First-principles data

r2SCAN+rVV10 predicts that monoclinic Mg₃Te₂Se (No. 9) (remark: without LO-TO splitting) has a top zone-centre optical mode of 293 1/cm. rVV10 predicts that monoclinic MoSnS₂Se₂ (No. 12) (remark: without LO-TO splitting) has a top zone-centre optical mode of 300 1/cm. PET-OMAD-S (machine-learned potential) predicts that tetragonal ZrGaZn₂ (No. 139) (remark: without LO-TO splitting) has a top zone-centre optical mode of 229 1/cm. r2SCAN meta-GGA gives orthorhombic InAl₂N₃ (No. 44) (+3.6% biaxial strain in the (001) plane) (remark: without LO-TO splitting) a top zone-centre optical mode of 694 1/cm. SevenNet-l3i5 (machine-learned potential) predicts that tetragonal MgFePt₂ (No. 123) (-0.5% biaxial strain in the (001) plane) (remark: doubtful: it relaxed to a cell whose proportions differ from the given one's by over 8%; without LO-TO splitting) has a top zone-centre optical mode of 344 1/cm. SevenNet-l3i5 (machine-learned potential) predicts that tetragonal ZrV₃ (No. 129) (remark: without LO-TO splitting) has a top zone-centre optical mode of 243 1/cm. r2SCAN meta-GGA predicts that trigonal La₈Ge₁₀Si₈O₁₃ (No. 164) (remark: without LO-TO splitting) has a top zone-centre optical mode of 927 1/cm. DFT (PBEsol) predicts that monoclinic Ni₄LiSb (No. 12) (remark: without LO-TO splitting) has a top zone-centre optical mode of 502 1/cm. r2SCAN meta-GGA predicts that MnP-type platinum monogermanide (remark: without LO-TO splitting) has a top zone-centre optical mode of 252 1/cm. PET-OMat-S (machine-learned potential) gives rhombohedral Ba₃Mo₂O₉ (No. 166) (remark: without LO-TO splitting) a top zone-centre optical mode of 771 1/cm. GFN1-xTB (tight binding) predicts that trigonal W₂TiS₂Se₄ (No. 156) (remark: doubtful: it relaxed to a cell whose proportions differ from the given one's by over 8%; without LO-TO splitting) has a top zone-centre optical mode of 345 1/cm. PET-MAD-S 1.6 (machine-learned potential) predicts that tetragonal AlTlP₂ (No. 122) (remark: without LO-TO splitting) has a top zone-centre optical mode of 441 1/cm.